Calculated properties

At the r2SCAN+rVV10 level, Bi3MgScLi4 (space group No. 160) shows a density ρ of 5.96 g/cm3, an energy relative to competing phases of 34 meV atom⁻¹ and a cohesive energy (E_coh) of 2.85 eV per atom.
According to GGA-PBEsol, ordered Hf0.75Ti0.25N (space group No. 187) has a density ρ of 12.15 g/cm3, a mean nearest-neighbor separation of 2.211 Å, a length of lattice vector a of 3.081 Å, a unit-cell parameter c of 10.63 Å and a mean distance d_avg of the 6 nearest atoms from the Ti site of 2.176 Å.
At the r²SCAN level, W2Cr3O15 (space group No. 5) shows a density ρ of 4.93 g/cm3 and a cohesive energy (E_coh) of 5.32 eV per atom.
At the r2SCAN+rVV10 level, RbCdAs (space group Pnma) shows a density ρ of 5.63 g/cm3, an energy relative to competing phases of 41 meV atom⁻¹ and a cohesive energy (E_coh) of 2.24 eV per atom.